Calculated properties

CuSi2I3 (space group P-3m1) was studied in derived from a calculation of effective masses (r2SCAN on HSE06+D3's structure, without spin-orbit coupling), where its mean hole mass within the layers in r2SCAN equals 1.33 mₑ.